First-principles data

| formula | space group | case | theory | result | measured |
|---|---|---|---|---|---|
| ZrPt6Cu | P4/mmm | at 16 GPa | LDA | reflectance (589 nm) 58.83 %; n(589 nm) 4.497; extinction coefficient at 589 nm 3.671; n(193 nm) 1.336; extinction coefficient at 193 nm 1.882 | - |
| MgZrAuIn | F-43m | - | SOGGA | reflectance (589 nm) 46.12 %; n(589 nm) 3.384; extinction coefficient at 589 nm 2.429; n(193 nm) 1.126; extinction coefficient at 193 nm 2.491 | - |
| Fe2Cu3Ge | P63/mmc | - | PBEsol | reflectance (589 nm) 60.03 %; n(589 nm) 2.697; n(193 nm) 1.450; extinction coefficient at 193 nm 1.971 | - |
| cubic antiperovskite Ca3GeO | Pm-3m | +2% biaxial strain parallel to (001) | LDA | reflectance (589 nm) 39.01 %; n(589 nm) 3.319; extinction coefficient at 589 nm 1.764; n(193 nm) 0.809; extinction coefficient at 193 nm 1.517 | - |
| NaCu2AsSe4 | P-42m | in the AgCu2AsSe4 lattice | PBEsol | reflectance (589 nm) 44.86 %; n(589 nm) 2.441; extinction coefficient at 589 nm 2.422; n(193 nm) 1.633; extinction coefficient at 193 nm 1.940 | - |
| Hf4P5 | I4/m | - | PBEsol | reflectance (589 nm) 40.91 %; n(589 nm) 3.373; extinction coefficient at 589 nm 1.926; n(193 nm) 1.686; extinction coefficient at 193 nm 2.272 | - |
| orthorhombic germanium telluride | - | at a pressure of 2 GPa | LAK | reflectance (589 nm) 78.18 %; extinction coefficient at 589 nm 6.356; n(193 nm) 1.700; extinction coefficient at 193 nm 1.280 | GeTe (R3m) at ambient pressure: refractive index 6 (polycrystal, 298 K, zero-frequency limit, electronic part only) |
| Al2Zr2TeSe | P4mm | - | OFR2 | reflectance (589 nm) 58.59 %; n(589 nm) 2.734; extinction coefficient at 589 nm 3.531; n(193 nm) 1.352; extinction coefficient at 193 nm 2.507 | - |
| RePd6Au2 | C2/m | - | AM05 | reflectance (589 nm) 68.80 %; n(589 nm) 2.823; extinction coefficient at 589 nm 4.646; n(193 nm) 1.163; extinction coefficient at 193 nm 1.584 | - |
| Ti2Zr2O | P4/mmm | -0.8% biaxial strain parallel to (110) | r2SCAN | reflectance (589 nm) 58.95 %; n(589 nm) 3.304; extinction coefficient at 589 nm 3.698; n(193 nm) 1.027; extinction coefficient at 193 nm 1.871 | - |
| HfGa12 | Fm-3m | - | SCAN+rVV10 | reflectance (589 nm) 66.88 %; n(589 nm) 3.533; extinction coefficient at 589 nm 4.704; n(193 nm) 0.495; extinction coefficient at 193 nm 2.212 | - |
| GaAlNAs | Pmm2 | - | r2SCAN | reflectance (589 nm) 24.78 %; n(589 nm) 2.947; extinction coefficient at 589 nm 0.305; n(193 nm) 2.358; extinction coefficient at 193 nm 2.465 | - |